When orthorhombic Pd5RhSc6 in Cmmm is calculated with r²SCAN, the Sc 3d projected DOS at the Fermi level (states/eV per Sc atom) is 0.61, the Rh 4d projected DOS at the Fermi level (states/eV per Rh atom) is 0.35 and the Pd 4d projected DOS at the Fermi level (states/eV per Pd atom) is 0.20. We ran r2SCAN+rVV10 on orthorhombic ZnY3Te2 in Immm and found that its Y 4d projected DOS at the Fermi level (states/eV per Y atom) is 0.70, its Zn 3d projected DOS at the Fermi level (states/eV per Zn atom) is 0.012, its Te 5s projected DOS at the Fermi level (states/eV per Te atom) is 0.006 and its Te 5p projected DOS at the Fermi level (states/eV per Te atom) is 0.082. When monoclinic Y4SbAs2Te in P2/m is calculated with r2SCAN+rVV10, the Y 4d projected DOS at the Fermi level (states/eV per Y atom) is 0.39, the Sb 5s projected DOS at the Fermi level (states/eV per Sb atom) is 0.002, the Sb 5p projected DOS at the Fermi level (states/eV per Sb atom) is 0.086, the As 4s projected DOS at the Fermi level (states/eV per As atom) is 0.002, the As 4p projected DOS at the Fermi level (states/eV per As atom) is 0.055 and the Te 5s projected DOS at the Fermi level (states/eV per Te atom) is 0.002. We ran r2SCAN+rVV10 on hexagonal PtLa2Te in P6_3/mmc and found that its La 5d projected DOS at the Fermi level (states/eV per La atom) is 0.43, its La 4f projected DOS at the Fermi level (states/eV per La atom) is 0.046, its Pt 5d projected DOS at the Fermi level (states/eV per Pt atom) is 0.033, its Te 5s projected DOS at the Fermi level (states/eV per Te atom) is 0.009 and its Te 5p projected DOS at the Fermi level (states/eV per Te atom) is 0.048. We ran r²SCAN on orthorhombic FeYB2 in Pnma and found that its Y 4d projected DOS at the Fermi level (states/eV per Y atom) is 0.20, its Fe 3d projected DOS at the Fermi level (states/eV per Fe atom) is 0.63 and its B 2p projected DOS at the Fermi level (states/eV per B atom) is 0.099. When tetragonal Cu4Mn in I4/m is calculated with r²SCAN, the Mn 3d projected DOS at the Fermi level (states/eV per Mn atom) is 0.38 and the Cu 3d projected DOS at the Fermi level (states/eV per Cu atom) is 0.078. When PrPdAl in P-62m is calculated with r²SCAN, the Pr 5d projected DOS at the Fermi level (states/eV per Pr atom) is 0.76, the Pd 4d projected DOS at the Fermi level (states/eV per Pd atom) is 0.19 and the Al 3p projected DOS at the Fermi level (states/eV per Al atom) is 0.62. We ran r²SCAN on EuCu2Sn2 in C2/m and found that its Eu 5d projected DOS at the Fermi level (states/eV per Eu atom) is 0.45, its Eu 4f projected DOS at the Fermi level (states/eV per Eu atom) is 1.13, its Cu 3d projected DOS at the Fermi level (states/eV per Cu atom) is 0.11, its Sn 5s projected DOS at the Fermi level (states/eV per Sn atom) is 0.044 and its Sn 5p projected DOS at the Fermi level (states/eV per Sn atom) is 0.45. We ran r²SCAN on tetragonal SnLaCa2 in P4/mmm and found that its Ca 3d projected DOS at the Fermi level (states/eV per Ca atom) is 0.31, its La 5d projected DOS at the Fermi level (states/eV per La atom) is 1.05, its La 4f projected DOS at the Fermi level (states/eV per La atom) is 0.079, its Sn 5s projected DOS at the Fermi level (states/eV per Sn atom) is 0.004 and its Sn 5p projected DOS at the Fermi level (states/eV per Sn atom) is 0.15. When orthorhombic ZnCoSr in Imma is calculated with r²SCAN, the Sr 4d projected DOS at the Fermi level (states/eV per Sr atom) is 0.44, the Co 3d projected DOS at the Fermi level (states/eV per Co atom) is 0.27 and the Zn 3d projected DOS at the Fermi level (states/eV per Zn atom) is 0.005. We ran r²SCAN on cubic Al2Mo3C in P4_132 and found that its Mo 4d projected DOS at the Fermi level (states/eV per Mo atom) is 1.06, its Al 3p projected DOS at the Fermi level (states/eV per Al atom) is 0.11 and its C 2p projected DOS at the Fermi level (states/eV per C atom) is 0.073. When tetragonal Ni2Ca2GeSi in P4mm is calculated with r²SCAN, the Ca 3d projected DOS at the Fermi level (states/eV per Ca atom) is 0.48, the Ni 3d projected DOS at the Fermi level (states/eV per Ni atom) is 0.77, the Ge 4s projected DOS at the Fermi level (states/eV per Ge atom) is 0.026, the Ge 4p projected DOS at the Fermi level (states/eV per Ge atom) is 0.56 and the Si 3p projected DOS at the Fermi level (states/eV per Si atom) is 0.56. We ran r²SCAN on orthorhombic AlVSc in Imma and found that its Sc 3d projected DOS at the Fermi level (states/eV per Sc atom) is 0.90, its V 3d projected DOS at the Fermi level (states/eV per V atom) is 0.78 and its Al 3p projected DOS at the Fermi level (states/eV per Al atom) is 0.25. When Tl6PaCl12 in R-3 is calculated with r2SCAN+rVV10, the Tl 6s projected DOS at the Fermi level (states/eV per Tl atom) is 0.64, the Tl 6p projected DOS at the Fermi level (states/eV per Tl atom) is 0.096, the Pa 6d projected DOS at the Fermi level (states/eV per Pa atom) is 0.045, the Pa 5f projected DOS at the Fermi level (states/eV per Pa atom) is 0.095 and the Cl 3p projected DOS at the Fermi level (states/eV per Cl atom) is 0.53. We ran r²SCAN on monoclinic NbZnSr2O6 in C2/m and found that its Sr 4d projected DOS at the Fermi level (states/eV per Sr atom) is 0.016, its Zn 3d projected DOS at the Fermi level (states/eV per Zn atom) is 0.25, its Nb 4d projected DOS at the Fermi level (states/eV per Nb atom) is 0.030 and its O 2p projected DOS at the Fermi level (states/eV per O atom) is 0.44. We ran r²SCAN on LiGd2IrO6 in P21/c and found that its Gd 5d projected DOS at the Fermi level (states/eV per Gd atom) is 0.016, its Gd 4f projected DOS at the Fermi level (states/eV per Gd atom) is 0.003, its Ir 5d projected DOS at the Fermi level (states/eV per Ir atom) is 0.34 and its O 2p projected DOS at the Fermi level (states/eV per O atom) is 0.044. We ran r²SCAN on Ag3Zr3S8 in R-3m and found that its Ag 4d projected DOS at the Fermi level (states/eV per Ag atom) is 0.39, its Zr 4d projected DOS at the Fermi level (states/eV per Zr atom) is 0.13 and its S 3p projected DOS at the Fermi level (states/eV per S atom) is 0.42. We ran r²SCAN on tetragonal Ga2ZrMg in P4/mmm and found that its Zr 4d projected DOS at the Fermi level (states/eV per Zr atom) is 0.65, its Ga 4s projected DOS at the Fermi level (states/eV per Ga atom) is 0.033 and its Ga 4p projected DOS at the Fermi level (states/eV per Ga atom) is 0.14. We ran r²SCAN on orthorhombic AuCu6Pd5 in Cmmm and found that its Pd 4d projected DOS at the Fermi level (states/eV per Pd atom) is 0.17, its Cu 3d projected DOS at the Fermi level (states/eV per Cu atom) is 0.13 and its Au 5d projected DOS at the Fermi level (states/eV per Au atom) is 0.035. When Sr3Ir2Zn3 in Cmcm is calculated with r²SCAN, the Sr 4d projected DOS at the Fermi level (states/eV per Sr atom) is 0.31, the Ir 5d projected DOS at the Fermi level (states/eV per Ir atom) is 0.31 and the Zn 3d projected DOS at the Fermi level (states/eV per Zn atom) is 0.007. When orthorhombic Bi2Sr4N in Cmmm is calculated with r2SCAN+rVV10, the Sr 4d projected DOS at the Fermi level (states/eV per Sr atom) is 0.22, the Bi 6s projected DOS at the Fermi level (states/eV per Bi atom) is 0.029, the Bi 6p projected DOS at the Fermi level (states/eV per Bi atom) is 1.10 and the N 2p projected DOS at the Fermi level (states/eV per N atom) is 0.50. We ran r²SCAN on monoclinic ZnPd8As2 in Cm and found that its Pd 4d projected DOS at the Fermi level (states/eV per Pd atom) is 0.37, its Zn 3d projected DOS at the Fermi level (states/eV per Zn atom) is 0.010, its As 4s projected DOS at the Fermi level (states/eV per As atom) is 0.095 and its As 4p projected DOS at the Fermi level (states/eV per As atom) is 0.49. We ran r²SCAN on cubic NiLaSi in P2_13 and found that its La 5d projected DOS at the Fermi level (states/eV per La atom) is 1.06, its La 4f projected DOS at the Fermi level (states/eV per La atom) is 0.12, its Ni 3d projected DOS at the Fermi level (states/eV per Ni atom) is 0.62 and its Si 3p projected DOS at the Fermi level (states/eV per Si atom) is 0.55. When tetragonal MnMo4Nb5 in P4/mmm is calculated with r²SCAN, the Nb 4d projected DOS at the Fermi level (states/eV per Nb atom) is 0.48, the Mo 4d projected DOS at the Fermi level (states/eV per Mo atom) is 0.57 and the Mn 3d projected DOS at the Fermi level (states/eV per Mn atom) is 0.78.